{"formula": "Ir1 Ni2", "sg": "#187", "xc": "PBEsol+DMFT", "electronic heat capacity coefficient γ [mJ/(mol K²)]": 16.575}
{"formula": "Co1 Cu2 Pd1 Sc4", "sg": "#166", "xc": "DFT (r2SCAN)", "energy above hull [meV/atom]": 27, "cohesive energy [eV/atom]": 4.52, "states at Fermi level [per eV per atom]": 0.63, "unenhanced Sommerfeld coefficient [mJ/(mol K²)]": 11.92, "density [g/cm³]": 5.80}
{"formula": "Os1 Sn1", "sg": "#198", "case": "temperature: 300", "xc": "self-consistent phonons (a learned potential corrected by r2SCAN, on DFT's structure as the potential relaxed it when warm)", "vibrational free energy at 300 K by SCPH in a potential corrected to r2SCAN [meV per atom]": -35.3, "vibrational entropy at 300 K by SCPH in a potential corrected to r2SCAN [J/(mol K)]": 75.4, "temperature from which it is stable by SCPH in a potential corrected to r2SCAN [K]": 0.0, "anharmonicity σ, without zero-point motion, at 300 K by SCPH in a potential corrected to r2SCAN": 0.19}
{"formula": "Ca1 Ru1 Sr1", "sg": "#12", "xc": "r2SCAN+rVV10", "energy above hull [meV/atom]": 107, "cohesive energy [eV/atom]": 3.51, "states at Fermi level [per eV per atom]": 0.76, "unenhanced Sommerfeld coefficient [mJ/(mol K²)]": 5.37, "density [g/cm³]": 3.76}
{"formula": "Be1 Cu1 Se1 Te1", "sg": "#9", "xc": "PBEsol+DMFT", "electronic heat capacity coefficient γ [mJ/(mol K²)]": 5.192}
{"formula": "Ba3 N2 O12 Si6", "sg": "#147", "xc": "DFT (r2SCAN)", "vibrational entropy (50 K) [J/(mol K)]": 37, "vibrational entropy (100 K) [J/(mol K)]": 115, "vibrational entropy (200 K) [J/(mol K)]": 271, "vibrational entropy (298 K) [J/(mol K)]": 405, "vibrational entropy (600 K) [J/(mol K)]": 713, "vibrational entropy (1000 K) [J/(mol K)]": 980}
{"formula": "Co2 Ni1 Se6", "sg": "#12", "xc": "r2SCAN+rVV10", "energy above hull [meV/atom]": 58, "cohesive energy [eV/atom]": 3.75, "states at Fermi level [per eV per atom]": 0.42, "unenhanced Sommerfeld coefficient [mJ/(mol K²)]": 9.00, "density [g/cm³]": 6.34}
{"formula": "Hf1 Ti2 Zn3", "sg": "#123", "xc": "PBEsol+DMFT", "electronic heat capacity coefficient γ [mJ/(mol K²)]": 3.366}